Simulation summary

With r2SCAN+rVV10, we obtain for CsGdTe4 (space group No. 125) a bulk-to-shear modulus ratio of 1.70, a compressional wave velocity of 3.02 km/s, a transverse speed of sound of 1.73 km/s, an average sound speed v_avg of 1.92 km/s, a Debye temperature θ_D of 172 K and a minimum lattice thermal conductivity of 0.32 W/(m K).